* HoHTe (space group P-6m2): r²SCAN ⟨V<sub>Bader</sub>⟩(Ho) 15.6 Å³, ⟨V<sub>Bader</sub>⟩(H) 8.2 Å³, ⟨V<sub>Bader</sub>⟩(Te) 33.6 Å³